We ran r2SCAN on Ta3W2Pd [P4/mmm, no. 123] and found that its states at Fermi level with spin-orbit coupling is 0.79 per eV per atom.
We ran r²SCAN+rVV10 on ZrS2(0001) grown on Sr2Si(001) and found that its work of separation is 1.13 J/m², its shortest distance across is 2.83 Å and its interface dipole is 2.99 eV.
When HoWB4 [Pbam, no. 55] is calculated with r2SCAN (remark: 4f levels left out), the energy above hull is 0.0 meV/atom, the density is 10.35 g/cm³ and the formation energy with spin-orbit coupling is -0.650 eV/atom.
We ran r²SCAN + spin-orbit coupling on free holes in TlH2PO3 [Pna21, no. 33] and found that its Seebeck coefficient at 900 K (doping 1e+18 per cm³) is 755 μV/K, its Seebeck coefficient at 900 K (doping 1e+19 per cm³) is 557 μV/K, its Seebeck coefficient at 900 K (doping 1e+20 per cm³) is 358 μV/K and its Seebeck coefficient at 900 K (doping 1e+21 per cm³) is 157 μV/K.
When Ca4LaYSe6 [C2/m, no. 12] is calculated with PET-OMAD-S (machine-learned potential), the bulk modulus is 55 GPa.
We ran r²SCAN with HSE06 band edges on the Pb self-interstitial in tetragonal PbTiO3 (remark: further charges may be stable) and found that its unpaired electrons (charge +4) is 0.00, its unpaired electrons (charge +3) is 1, its unpaired electrons (charge +2) is 0.00, its unpaired electrons (charge +1) is 1 and its unpaired electrons (charge 0) is 0.00.
When HgMo(SO4)2 [R-3] is calculated with r²SCAN+U, the nearest neighbours (S–O) is 1.46 Å, the nearest neighbours (Mo–O) is 2.12 Å and the nearest neighbours (Hg–O) is 2.90 Å.
When La3Cu4Si4 [Immm, no. 71] is calculated with r2SCAN, the reflectance (450 nm) is 50 %, the reflectance (550 nm) is 49 %, the reflectance (633 nm) is 48 % and the reflectance (650 nm) is 48 %.
We ran r²SCAN+rVV10 on C12H40As2Mn3N8S8 [P-1] and found that its energy above hull is 67 meV/atom, its cohesive energy is 3.93 eV/atom and its density is 1.90 g/cm³.
When CaPd2P2 [I4/mmm] is calculated with r2SCAN, the permittivity at 633 nm (ε1) is 3.5 and the permittivity at 633 nm (ε2) is 13.
When SrTiN2 [R-3m, no. 166] (keeping the SrHfN2 lattice) is calculated with PBEsol+DMFT, the largest lasting moment of a d shell in the paramagnet is 0.022 μB and the largest instantaneous moment of a d shell is 1.312 μB.
We ran r2SCAN on Ba3In2O5F2(105) surface [I4/mmm, no. 139] (top layer a half-occupied layer of BaIn2O2, then Ba) and found that its surface energy is 0.82 J/m2.
We ran r²SCAN+rVV10 on Nb3Pt(100) grown on LiCl(100) (remark: this method failed a lab check: work of separation) and found that its work of separation is 0.763 J/m².
When Cs2CeCl4F2 [C2/m] is calculated with r²SCAN+rVV10 shifted to the HSE06 gap, the onset of direct absorption at 1 per μm is 3.59 eV, the calculated onset above band gap is 0.19 eV, the onset of direct absorption at 10 per μm is 3.65 eV, the direct absorption at 589 nm is 0.00 per μm and the efficiency of an ideal solar cell 0.5 μm thick by direct absorption is 1.0 %.
When Pm-3m PbTiO3(100) on Fm-3m SnF3(100) is calculated with r²SCAN+rVV10, the work of separation is 0.908 J/m², the shortest distance across is 1.99 Å and the interface dipole is -1.50 eV.
We ran r²SCAN+U shifted to the HSE06 gap on LiFePO4 [Pnma] and found that its refractive index at long wavelengths is 1.71, its electronic permittivity is 2.91, its refractive index at 589 nm is 1.72, its birefringence at long wavelengths is 0.066, its birefringence at 589 nm is 0.071 and its Abbe number is 55. Experimentally, it has a refractive index of 1.695 (triphylite, at 589 nm, middle principal value) and a size of the birefringence of 0.007 (triphylite, at 589 nm).